First-principles data

| Compound | Space group | System | Theory | Mean density of states in a window of roughly ±0.4 eV centred on E_F [states/eV per atom] |
|---|---|---|---|---|
| GaAgSc2 | Fm-3m, #225 | Pb_Ga center, site fraction 1/8 | r²SCAN | 0.717 |